TiRh2Ir (space group P4/mmm) by r2SCAN → elastic constant (C11) 412 GPa, elastic constant (C12) 218 GPa, elastic constant (C13) 196 GPa, elastic constant (C33) 431 GPa, elastic constant (C44) 201 GPa, elastic constant (C66) 206 GPa
La2InTe (space group Cmcm) by r2SCAN+rVV10 → elastic constant (C11) 86.3 GPa, elastic constant (C12) 27.4 GPa, elastic constant (C13) 52.1 GPa, elastic constant (C22) 122 GPa, elastic constant (C23) 22.4 GPa, elastic constant (C33) 89.2 GPa
BaFeRuO6 (space group No. 149) by r2SCAN+U → elastic constant (C11) 176 GPa, elastic constant (C12) 105 GPa, elastic constant (C13) 41.0 GPa, elastic constant (C33) 79.0 GPa, elastic constant (C44) 23.3 GPa, elastic constant (C15) -16.7 GPa
YPt2GaAl (space group No. 119) by r2SCAN → elastic constant (C11) 136 GPa, elastic constant (C12) 132 GPa, elastic constant (C13) 129 GPa, elastic constant (C33) 185 GPa, elastic constant (C44) 40.1 GPa, elastic constant (C66) 39.7 GPa
ScPO4·2H2O (space group P21/c) by r2SCAN → elastic constant (C44) 19.4 GPa, elastic constant (C55) 22.9 GPa, elastic constant (C66) 48.1 GPa, elastic constant (C15) 13.5 GPa, elastic constant (C25) 1.0 GPa, elastic constant (C35) 8.2 GPa
Sm3GaC (space group No. 221) by r2SCAN → elastic constant (C11) 158 GPa, elastic constant (C12) 31.3 GPa, elastic constant (C44) 51.9 GPa
W4Mo (space group No. 87) by r2SCAN → elastic constant (C16) -15.4 GPa
V3Mo(PO4)6 (space group No. 1) by r2SCAN+U → elastic constant (C11) 132 GPa, elastic constant (C12) 18.0 GPa, elastic constant (C13) 45.6 GPa, elastic constant (C22) 128 GPa, elastic constant (C23) 44.0 GPa, elastic constant (C33) 86.6 GPa
Ti2Pd3 (space group C2/m) by r2SCAN → elastic constant (C44) 78.3 GPa, elastic constant (C55) 48.8 GPa, elastic constant (C66) 88.1 GPa, elastic constant (C15) 16.0 GPa, elastic constant (C25) -20.5 GPa, elastic constant (C35) -12.0 GPa